First-principles data

formula  space group  theory  result
Sr2Ni2In  C2/c  r²SCAN  cell volume 472.8 Å³; number of atoms in the cell 20; volume per atom 23.64 Å³
Cs4CuSb2Br12  No. 12  r2SCAN+U+rVV10  volume of the unit cell 1283 Å³; number of formula units Z 2
CsB2PO6  No. 15  r²SCAN  unit-cell volume (Z = 8) 1148 Å³
ullmannite-type PdSbSe  -  GGA-PBEsol  volume of the unit cell 251.6 Å³; number of formula units Z 4